Crystal	Symmetry	Method	Result
olivine Fe2S4Si	-	r2SCAN	cell volume 509.6 Å³; number of formula units Z 4
O6Pb2TiZr	P4mm, no. 99	r2SCAN+rVV10	cell volume (10 atoms) 134.7 Å³; volume per atom 13.47 Å³
Cu4SnTe4	P-1	r2SCAN+rVV10	cell volume (54 atoms) 1364 Å³; volume per atom 25.26 Å³
HK3S	Pm-3m, no. 221	HSE06	cell volume 130.1 Å³; number of formula units Z 1
MoNiTa2	P4/mmm, no. 123	PBEsol	cell volume 60.96 Å³; number of formula units Z 1
Bi2Ga4O9	P21212	r2SCAN	cell volume (30 atoms) 390.3 Å³
BaGaSiH	P3m1	r2SCAN+rVV10	cell volume 81.84 Å³; number of formula units Z 1
Ca7MnV8O16	C2	HSE06	cell volume 729.6 Å³; number of formula units Z 2
BaVF6	C2/m	r2SCAN+U	cell volume 225.3 Å³; number of atoms in the cell 16
Mg2Cd3S4Te	R3m	PBEsol	cell volume (hexagonal axes) 772.5 Å³; number of formula units Z 3
MgHfPtPd	F-43m	PET-OMat-S (machine-learned potential)	cell volume (16 atoms) 275.8 Å³; volume per atom 17.24 Å³
B2CNi2Tm	I4/mmm, no. 139	PBE	cell volume 128.3 Å³; number of atoms in the cell 12
Ba4Bi4CdSr	I222, no. 23	PBEsol	cell volume 822.0 Å³; number of formula units Z 2
OSnZn3	Pm-3m, no. 221	r2SCAN+rVV10	cell volume (Z = 1) 77.46 Å³
Ca2NPSr	P4/mmm, no. 123	PBEsol	cell volume (5 atoms) 109.5 Å³; volume per atom 21.90 Å³
CrO6Pb3	Cmc21, no. 36	r2SCAN+U	cell volume (Z = 4) 693.6 Å³
Na7LuSeS	P3m1	r2SCAN	cell volume 332.6 Å³; number of atoms in the cell 10
Ag3Al10Cu2Pt	Amm2, no. 38	PBEsol	cell volume 489.6 Å³; number of atoms in the cell 32; volume per atom 15.30 Å³
CoCu	P-6m2, no. 187	PBEsol	cell volume 21.95 Å³; number of atoms in the cell 2
K2MgS4Si	I-42m, no. 121	LDA	cell volume (16 atoms) 347.1 Å³; volume per atom 21.69 Å³
RbTlF4	P21/c	r2SCAN	cell volume (Z = 2) 215.0 Å³
spinel LiO4Rh2	-	r2SCAN	cell volume 609.8 Å³; number of formula units Z 8; volume per atom 10.89 Å³
Cd2MgS4Zn	P3m1, no. 156	SevenNet-0+D3(BJ) (machine-learned potential)	cell volume 183.8 Å³; number of formula units Z 1
Ru2VGe	Fm-3m	r2SCAN	cell volume 214.2 Å³; number of formula units Z 4
Li4CoCl6F	F-43m	r2SCAN	cell volume (Z = 4) 972.5 Å³; volume per atom 20.26 Å³
AlAsBSb	Pmm2, no. 25	PET-MAD-S 1.6 (machine-learned potential)	cell volume (Z = 1) 82.52 Å³
NbVO4	I41md	PBEsol	cell volume (Z = 4) 258.4 Å³; volume per atom 10.77 Å³
AgCaSr	P-1, no. 2	PBEsol	cell volume (6 atoms) 201.8 Å³
CN7Ti8	Fm-3m, no. 225	PBEsol	cell volume (Z = 4) 599.0 Å³; volume per atom 9.360 Å³
GePt	R-3m, no. 166	PBEsol	cell volume (hexagonal axes) 246.9 Å³; number of formula units Z 6
Ga2Hf2IrMn2Rh	P-4m2, no. 115	PBEsol	cell volume 116.6 Å³; number of atoms in the cell 8
Hf3Ir	Pm-3n, no. 223	PBE	cell volume 155.4 Å³; number of formula units Z 2